First-principles data

Calculations on tetragonal CdMg2Li6Si3Te12 in I-4 with r2SCAN yield a net magnetization of 0.00 μB per atom.
With r2SCAN, we obtain for tetragonal Rh2YbGe2 in I4/mmm a real permittivity ε′ at 633 nm of 0.29 and an imaginary relative permittivity (2nk) at 633 nm of 17.
Calculations on a S atom occupying an Al site in glassy Al2HfO5 with HSE06 (remark: this method missed its lab check; a learned potential made the glass; only 2 of 6 sites gave a value) yield a standard deviation over sites of the vertical charge transition level above the VBM, charge +1 to +2 of 0.19 eV.
Calculations on tetragonal CuAg5Br8 in I-4 with HSE06 yield a size of the largest magnetic moment inside any copper atomic sphere of 0.58 μ_B and a size of the largest magnetic moment inside any bromine atomic sphere of 0.11 μ_B.
With r2SCAN, we obtain for tetragonal AlTlRh4Sc2 in P4/mmm an average volume per atom of 15.8 Å^3/atom.
Calculations on a self-trapped hole in orthorhombic MgCa4Si2N6 in Fddd with r2SCAN yield a self-trapping energy E_ST of 0.16 eV, an E_t − E_v of 0.90 eV and a lattice deformation energy of 0.74 eV.
With r2SCAN, we obtain for rhombohedral ordered Rb0.5K0.5H in R3m an electron band mass of 0.49 m0.
With r2SCAN+rVV10, we obtain for rhombohedral DyRbS2 in R-3m an avg. Bader charge (Rb) of 0.80 e, an avg. Bader charge (Dy) of 1.97 e and an avg. Bader charge (S) of -1.38 e.
Calculations on a H interstitial in monoclinic Ga2MgBa2P4 in C2/m (defect formation energy minimized over growth conditions) with r2SCAN with HSE06 band edges (remark: further charges may be stable) yield a defect formation energy at mid-gap of 0.80 eV.
Calculations on orthorhombic CuY2Ge4 in Amm2 with r2SCAN yield a real permittivity ε′ at 633 nm of -1.1 and an imaginary relative permittivity (2nk) at 633 nm of 23.
Calculations on electrons in hexagonal Mo3KS3 in P6_3/m with HSE06+SOC yield a Seebeck coefficient at 300 K and a carrier concentration of 1e+18 cm⁻³ of 0 uV/K and a Seebeck coefficient at 300 K and a carrier concentration of 1e+19 cm⁻³ of -4 uV/K.
Calculations on rhombohedral InY3Tl4S8 in R-3m with r2SCAN+rVV10 yield a shortest In–S bond length of 2.68 Å, a shortest Y–S bond length of 2.73 Å and a shortest Tl–S bond length of 3.19 Å.